Zn3Ta2O8 (C2/c) / r2SCAN meta-GGA / optical dielectric constant: 4.16 / phonon contribution to the static permittivity: 9.74 / optical index n: 2.04 / refractive index anisotropy (Δn): 0.071 / R (below E_g): 0.117 / optical polarizability: 19.5 Å³ per formula unit